Simulation summary

crystal	symmetry	theory	(ρλ)_max (worst transport axis) [×10⁻¹⁶ Ω m²]
YbB2C	P42/mbc	r2SCAN	64.5
Rh2CuZn8	Immm	r2SCAN	27.1